VNbN2 [Imm2], +1.2% strain applied along the [001] axis / PBEsol / a-axis lattice constant: 2.835 Å / b lattice parameter: 5.483 Å / unit-cell parameter c: 4.963 Å / density: 7.399 g/cc / avg. NN distance rNN: 2.117 Å / smallest first-neighbour distance of niobium: 2.130 Å
ErKO2 [R-3m], point defect F_O, Δμ at the growth limit of lowest defect ΔHf / r2SCAN with HSE06 band edges (remark: further charges may be stable) / defect formation energy ΔHD,q (q = +1, EF = EV): -2.84 eV